[hybrid DFT (HSE06)] CrMoN₂ (No. 31): bulk modulus calculated with the HSE06 hybrid functional = 307 GPa, elastic shear modulus μ at the HSE06 level = 227 GPa, E (HSE06) = 546 GPa
[hybrid DFT (HSE06)] B₂₀Li₃Mo₄Nb₃ (No. 44): bulk modulus calculated with the HSE06 hybrid functional = 277 GPa, elastic shear modulus μ at the HSE06 level = 248 GPa, E (HSE06) = 573 GPa